{"formula": "Au4 In1 Mg1 Y2", "sg": "P4/mmm, #123", "xc": "r²SCAN", "convex hull distance ΔE_hull [meV/atom]": 28, "atomization energy per atom [eV/atom]": 4.05, "total density of states (TDOS) at E_F [per eV per atom]": 0.44, "Sommerfeld constant without mass enhancement [mJ/(mol K²)]": 8.40, "crystal density [g/cm3]": 11.04, "spin-orbit-corrected formation energy per atom [eV/atom]": -0.807}
{"formula": "CrZnAl2", "sg": "I-4m2", "xc": "r²SCAN", "convex hull distance ΔE_hull [meV/atom]": 57, "atomization energy per atom [eV/atom]": 3.14, "total density of states (TDOS) at E_F [per eV per atom]": 0.40, "Sommerfeld constant without mass enhancement [mJ/(mol K²)]": 3.76, "crystal density [g/cm3]": 4.89}
{"formula": "Cr1 Mn1", "sg": "Pm-3m, #221", "xc": "r²SCAN", "convex hull distance ΔE_hull [meV/atom]": 23, "atomization energy per atom [eV/atom]": 3.34, "total density of states (TDOS) at E_F [per eV per atom]": 0.67, "Sommerfeld constant without mass enhancement [mJ/(mol K²)]": 3.14, "crystal density [g/cm3]": 6.30}
{"formula": "La5 N1 Si3", "sg": "I4/mcm, #140", "xc": "r²SCAN", "convex hull distance ΔE_hull [meV/atom]": 20, "atomization energy per atom [eV/atom]": 5.19, "total density of states (TDOS) at E_F [per eV per atom]": 0.62, "Sommerfeld constant without mass enhancement [mJ/(mol K²)]": 13.05, "crystal density [g/cm3]": 5.52}
{"formula": "Ag2 Bi2 In1", "sg": "P21/m, #11", "xc": "r2SCAN+rVV10", "convex hull distance ΔE_hull [meV/atom]": 105, "atomization energy per atom [eV/atom]": 2.75, "total density of states (TDOS) at E_F [per eV per atom]": 0.33, "Sommerfeld constant without mass enhancement [mJ/(mol K²)]": 3.90, "crystal density [g/cm3]": 9.97, "spin-orbit-corrected formation energy per atom [eV/atom]": 0.076}
{"formula": "Pd1 Rh3 Y4", "sg": "P4/mmm, #123", "xc": "r²SCAN", "convex hull distance ΔE_hull [meV/atom]": 10, "atomization energy per atom [eV/atom]": 5.49, "total density of states (TDOS) at E_F [per eV per atom]": 0.53, "Sommerfeld constant without mass enhancement [mJ/(mol K²)]": 9.92, "crystal density [g/cm3]": 7.89}
{"formula": "Co1 Mo1 Ni14", "sg": "Amm2, #38", "xc": "r²SCAN", "convex hull distance ΔE_hull [meV/atom]": 74, "atomization energy per atom [eV/atom]": 4.66, "total density of states (TDOS) at E_F [per eV per atom]": 1.08, "Sommerfeld constant without mass enhancement [mJ/(mol K²)]": 40.8, "crystal density [g/cm3]": 9.35}
{"formula": "Zr8Sn2Sb", "sg": "C2/m", "xc": "r²SCAN", "convex hull distance ΔE_hull [meV/atom]": 110, "atomization energy per atom [eV/atom]": 5.37, "total density of states (TDOS) at E_F [per eV per atom]": 0.90, "Sommerfeld constant without mass enhancement [mJ/(mol K²)]": 23.3, "crystal density [g/cm3]": 7.29, "spin-orbit-corrected formation energy per atom [eV/atom]": -0.407}
{"formula": "La3 N1 Se1 Te1", "sg": "P21/m, #11", "xc": "r2SCAN+rVV10", "convex hull distance ΔE_hull [meV/atom]": 76, "atomization energy per atom [eV/atom]": 5.63, "total density of states (TDOS) at E_F [per eV per atom]": 0.33, "Sommerfeld constant without mass enhancement [mJ/(mol K²)]": 4.68, "crystal density [g/cm3]": 5.81, "spin-orbit-corrected formation energy per atom [eV/atom]": -1.851}
{"formula": "Mg1 Sc2", "sg": "P-3m1, #164", "xc": "r²SCAN", "convex hull distance ΔE_hull [meV/atom]": 36, "atomization energy per atom [eV/atom]": 3.25, "total density of states (TDOS) at E_F [per eV per atom]": 0.56, "Sommerfeld constant without mass enhancement [mJ/(mol K²)]": 3.93, "crystal density [g/cm3]": 2.59}
{"formula": "Ag1 Cu2 F8 Ge1", "sg": "P-1, #2", "xc": "r2SCAN+U", "convex hull distance ΔE_hull [meV/atom]": 95, "total density of states (TDOS) at E_F [per eV per atom]": 0.44, "Sommerfeld constant without mass enhancement [mJ/(mol K²)]": 12.4, "crystal density [g/cm3]": 4.86}
{"formula": "Ga3 Ge1 Sc4", "sg": "Pmm2, #25", "xc": "r²SCAN", "convex hull distance ΔE_hull [meV/atom]": 3, "atomization energy per atom [eV/atom]": 4.32, "total density of states (TDOS) at E_F [per eV per atom]": 0.71, "Sommerfeld constant without mass enhancement [mJ/(mol K²)]": 13.44, "crystal density [g/cm3]": 4.87}